Cu8Fe2O5(PO4)4 in C2, monoclinic | r²SCAN+U and HSE06 | stiffness matrix element C11 132 GPa | stiffness matrix element C12 67.4 GPa | stiffness matrix element C13 77.1 GPa | stiffness matrix element C22 179 GPa | stiffness matrix element C23 83.6 GPa | stiffness matrix element C33 218 GPa
Sc2Ni2Ge in Immm | PET-OMat-S (machine-learned potential) | bulk modulus K 112 GPa
SrSiV2O8 in P-3, trigonal | PET-OMat-S (machine-learned potential) (remark: without LO-TO splitting) | maximum zone-center phonon frequency (no LO-TO splitting) 981 cm^-1
monoclinic Cu2SiS3 in Cc, monoclinic | HSE06+SOC | thermopower of the undoped material at 900 K assuming DOS-proportional scattering -17 μV/K
LaTiAsO2 in Cmcm | HSE06+SOC | ni at room temperature 2e+18 per cm³ | ni at 600 K 9.6e+18 per cm³ | ni at 900 K 2.4e+19 per cm³
Th(AsO4)F in C2/m, monoclinic | r²SCAN | valence-band separation Ev1 − Ev2 0.17 eV
ZnGa2S4 in P-42m, holes | HSE06+SOC | Seebeck coefficient at 600 K and a carrier concentration of 1e+18 cm⁻³ 732 μV/K | Seebeck coefficient at 600 K and a carrier concentration of 1e+19 cm⁻³ 534 μV/K | Seebeck coefficient at 600 K and a carrier concentration of 1e+20 cm⁻³ 339 μV/K | Seebeck coefficient at 600 K and a carrier concentration of 1e+21 cm⁻³ 166 μV/K
IrB in Cmcm, +1.5% biaxial strain in the (010) plane | r²SCAN | electronic density of states near the Fermi level (within about 0.2 eV) 0.102 states/eV per atom | ΔE vs. the undeformed cell 9.321 meV/atom | ⟨σ∥⟩ (tension positive) 8.428 GPa
LaHfNi2Si2 in P-3m1, trigonal | r²SCAN | ε1 at 633 nm 5.0 | imaginary relative permittivity (2nk) at 633 nm 15
LiAg2AlF6 in Fm-3m | HSE | computed smallest direct gap 4.784 eV
Bi2AsS2 in C2/m, monoclinic | HSE | computed minimum direct band gap 0.68 eV
Sr2GeP2 in P2_1/c, monoclinic | r²SCAN+rVV10 shifted to the HSE06 gap | computed onset–gap separation (E_onset − E_gap) 0.37 eV | direct absorption edge (α = 10 μm⁻¹) 1.71 eV | ideal solar cell efficiency for a 0.5 μm thick absorber with direct absorption only 22.7 %
Sn2O in Imma, orthorhombic | r²SCAN | net magnetic moment μ 0.00 μ_B/atom
Sc12Co6Sb in Im-3, cubic | r²SCAN | net magnetic moment μ 0.05 μ_B/atom
ScV2O6 in C2/m, monoclinic | SevenNet-0 (machine-learned potential) (remark: without LO-TO splitting) | maximum zone-center phonon frequency (no LO-TO splitting) 894 cm^-1
Mg2TiSnO6 in R3, rhombohedral | r²SCAN | density-of-states mass of conduction electrons 3.9 mₑ | Nc at room temperature 1.9e+20 per cm³ | spacing of the two lowest CBs 0.43 eV | mh* 4.4 mₑ | effective hole mass for density of states calculations 13 mₑ | hole effective density of states (Nv) at room temperature 1.1e+21 per cm³